Simulation summary

Compound, Method, Result
compound AuIn2 (C1) with indium richness equal to 0.7, VASP (PBEsol), share of {100} facets 13.6 %; mean work function 4.18 eV; spread of the work function 17 meV; mean surface stress 0.679 N/m
NiZn (B2) at Zn richness 1, "Our DFT code (PBE, five facets)", share of {100} facets 23.4 %; share of the leading facets 76.6 %; spread of the work function 280 meV; mean surface stress 1.80 N/m
compound ZrOs (B2) with osmium richness equal to 0.7, VASP (PBEsol), share of {100} facets 25.5 %; mean work function 3.28 eV; mean surface stress 2.71 N/m